Computed values

- La2AgZn3Sn4 (space group P-4m2): DFT (r2SCAN) nearest neighbours (Zn–Sn) 2.56 Å, nearest neighbours (Ag–Sn) 2.77 Å, nearest neighbours (La–Sn) 3.52 Å
- Nb4ZnGaC2 (space group P-6m2): DFT (LDA) density of states within about 0.2 eV of the Fermi level 0.392 states/eV per atom
- Tb3Au3Sb4 (space group I-43d): DFT (r2SCAN) shear modulus 43.8 GPa, Young's modulus 113 GPa, Poisson ratio 0.29, density 10.6 g/cm³, hydrostatic bulk modulus 87.8 GPa, universal anisotropy index 0.00
- K3CuPd2F9 (space group C2/m): DFT (r2SCAN) hole mass (at 2° from [10−1]) 0.74 m_e, hole mass (along b) 2.0 m_e, hole mass (at 18° from [101]) 2.3 m_e
- Mn2Si(P2O7)2 (space group C2/c): hybrid DFT (HSE06) electronic permittivity 2.55, refractive index 1.60, birefringence 0.015, reflectance below the gap 0.053, electronic polarisability 21.4 Å³ per formula unit
- CaPd3Si2 (space group Imma): hybrid DFT (HSE06) calculated band gap 0.00 eV
- ThAu2Si2 (space group I4/mmm): r²SCAN + SOC (remark: The undoped crystal's own electrons and holes change the coefficient by 10 μV/K or more up to 10²¹ per cm³ at 300 K, up to 10²¹ at 600 K and up to 10²¹ at 900 K, and the second set's often at heavier doping and lower temperature too. Those values, of which some even have their sign reversed, hang on the overlap, and on giving electrons and holes the same relaxation time. r2SCAN can close a real gap) undoped conductivity over relaxation time (a, 300 K) 390 ×10¹⁸ per Ω m s, undoped conductivity over relaxation time (a, 600 K) 380 ×10¹⁸ per Ω m s, undoped conductivity over relaxation time (a, 900 K) 370 ×10¹⁸ per Ω m s, undoped conductivity over relaxation time (c, 300 K) 230 ×10¹⁸ per Ω m s, undoped conductivity over relaxation time (c, 600 K) 230 ×10¹⁸ per Ω m s, undoped conductivity over relaxation time (c, 900 K) 230 ×10¹⁸ per Ω m s
- HgGa2Te2 (space group R-3m): hybrid DFT (HSE06) calculated band gap 0.68 eV
- C12H10N4O2 (space group C2/c): r²SCAN+rVV10 electron mass (at 6° from [101]) 2.5 m_e, electron mass (at 27° from [10−1]) 6.2 m_e, electron mass (along b) 26 m_e
- K3DySc2O6 (space group I-42d): hybrid DFT (HSE06) (remark: 4f levels left out) calculated band gap 4.89 eV
- PbCm2Br2 (space group P-3m1): hybrid DFT (HSE06) calculated band gap 0.36 eV
- Li2CdSiSe2Te2 (space group Fmm2): DFT (LDA) (remark: doubtful) static dielectric constant 9.5
- Sc5GeSb2 (space group Pnma): DFT (r2SCAN) states at the Fermi level per eV per atom of its element (Sc 3d) 1.08, states at the Fermi level per eV per atom of its element (Ge 4s) 0.007, states at the Fermi level per eV per atom of its element (Ge 4p) 0.091, states at the Fermi level per eV per atom of its element (Sb 5s) 0.004, states at the Fermi level per eV per atom of its element (Sb 5p) 0.065
- SrPd2GaAl (space group P4/nmm): DFT (r2SCAN) mean Bader basin volume (Sr) 18.4 Å³, mean Bader basin volume (Pd) 26.5 Å³, mean Bader basin volume (Ga) 17.2 Å³, mean Bader basin volume (Al) 11.1 Å³
- Li2Sr4Al2Ta2ON8 (space group P2_1/c): r²SCAN shifted to the HSE06 gap refractive index at 589 nm (at 4° from c) 2.23, refractive index at 589 nm (along b) 2.26, refractive index at 589 nm (nearly perpendicular to the bc plane) 2.28
- ordered ZnS0.5Se0.25Te0.25 (space group Aem2): Stillinger-Weber (force field) volume 22.9 Å³/atom